We ran r2SCAN+rVV10 on Sc4NiPd2Zn in R-3m and found that its volume of the conventional unit cell (hexagonal axes) is 415.1 Å³, its number of atoms in the cell is 24 and its volume per atom is 17.30 Å³.

We ran DFT-LDA on orthorhombic ordered GeS₀.₅Se₀.₅ in Pmn2₁ and found that its volume of the conventional unit cell is 163.8 Å³ and its number of atoms in the cell is 8.

When orthorhombic NbRuP in Pnma is calculated with DFT (r2SCAN), the volume of the conventional unit cell is 169.1 Å³, the number of atoms in the cell is 12 and the volume per atom is 14.09 Å³.

When LiBrF6 in R-3m is calculated with DFT (PBEsol), the volume of the conventional unit cell (hexagonal axes, 24 atoms) is 363.7 Å³.